Calculated properties

Nb2Sn3S6Se4 in Cm, 2D form, 1L nanosheet; r2SCAN+D3(BJ); cleavage energy Ecl: 0.3 J m⁻²
CrPt5 in P-62m; r2SCAN meta-GGA; Cr 3d projected DOS at the Fermi level (states/eV per Cr atom): 1.20; Pt 5d projected DOS at the Fermi level (states/eV per Pt atom): 1.09
BaLaAuS3 in Pnma; r2SCAN meta-GGA; G: 16 GPa; Young's modulus (Y): 42 GPa
Na2AgP2O7 in C2/c; r2SCAN meta-GGA; hole effective mass mh* at 3° from [100]: 20 mₑ; hole effective mass along [010]: 36 mₑ; hole effective mass mh* at 3° from the (001) normal: 37 mₑ
Rb3AlBi2 in Ibam; r2SCAN+rVV10; average net Bader charge per Rb atom: 0.71 e; average net Bader charge per Al atom: 1.24 e; average net Bader charge per Bi atom: -1.69 e
Al40O60 glass (at.%), Al-site vacancy, mean of the individual site values; r2SCAN meta-GGA (remark: the same calculation in HSE06 failed its lab check; a learned potential made the glass); transition level ε(-/2-) measured from the VBM: 1.15 eV; transition level ε(2-/3-) measured from the VBM: 1.54 eV; transition level ε(-/3-) measured from the VBM: 1.35 eV
HfNbCS in P3m1; MACE-MPA-0 (machine-learned potential); E_form: -1.1 eV atom⁻¹
Cs2MgVCl6 in P-3m1; r2SCAN+U+rVV10; NN Mg–Cl separation: 2.49 angstrom; NN V–Cl separation: 2.49 angstrom; NN Cs–Cl separation: 3.59 angstrom
AgGaSeS in Cc, T/K = 300; r2SCAN meta-GGA; 50% thermal conductivity accumulation frequency: 32 1/cm; 90% thermal conductivity accumulation frequency: 138 1/cm
ZrNb2B4 in Immm; r2SCAN meta-GGA; elongation of the equilibrium crystal habit: 1.01; ECS flatness: 1.04; dominant facet family's share of the equilibrium crystal shape (ECS) area: 40 %; average surface energy of the equilibrium crystal shape: 3.147 J m⁻²; energy of formation of a 5 nm nanocrystal: -0.645 eV atom⁻¹; sphericity of the Wulff shape: 0.94
La3GaO in Pm-3m; r2SCAN+rVV10; G: 40.4 GPa; Young's modulus (Y): 103 GPa; Poisson ratio: 0.27; crystallographic density Dx: 6.73 g/cm^3; bulk modulus (K): 75.1 GPa; universal anisotropy index A^U: 0.23
Ba3O(CO4) in I4/mcm; r2SCAN meta-GGA; Vzz(C): -0.012 ×10²¹ V/m²; C quadrupolar asymmetry parameter ηQ: 0.00
Al5NP4 in I-4; DFT (PBEsol); E_form: -0.7 eV atom⁻¹
Sr3HfV2O9 in C2; r2SCAN+U; electron effective mass: 1.50 mₑ
Pb2MnTeO6 in Fm-3m; r2SCAN+U; absolute local spin moment on Mn including SOC: 4.16 μ_B
crystalline Tc3Ta electrode on Al2O3, with 7 interfacial O atoms per nm²; r2SCAN with HSE06 band edges (remark: a learned potential made the glass; doubtful); hole Schottky barrier: 3.577 eV
Ca6Mg5Sn in Cmmm; r2SCAN meta-GGA; E_form: -0.2 eV atom⁻¹
AgTiF6 in P-1; r2SCAN meta-GGA; site magnetic moment (max.): 0.61 μ_B; magnetization: 0.00 T; FM stabilisation energy against the most favourable competing order: -5 meV per magnetic atom
lithium metagermanate in Cmc21, interstitial Li, under the most favorable growth conditions for the defect; r2SCAN with HSE06 band edges (remark: further charges may be stable); formation energy E_f of the defect with charge +1 for a Fermi level at the top of the valence band: -2.74 eV
SbSe2 in C2/m; r2SCAN+rVV10 and r2SCAN; hole Fröhlich coupling constant: 0.954; hole polaron binding energy: 14 meV; effective mass of the hole polaron: 0.31 mₑ; mean polar LO phonon energy: 15 meV
Zn3Mn2O7 in Cmc21; r2SCAN+U; net magnetization: 0.5 μB per atom
MnOsSb2O6 in P21/c; HSE06 hybrid DFT; maximum absolute local magnetic moment on Mn (atomic-sphere integration): 4.24 μ_B; maximum absolute local magnetic moment on Os (atomic-sphere integration): 0.97 μ_B
Y2Cu2Al in Cmmm; AM05; DOS within ~0.2 eV of EF: 0.748 states/eV per atom
R-3 ZnPdF6(01-12) on Pnma SrCO3(101); r2SCAN+rVV10 with HSE06 band edges; band offset VBM(film) − VBM(substrate): -2.35 eV; band offset CBM(film) − CBM(substrate): -4.85 eV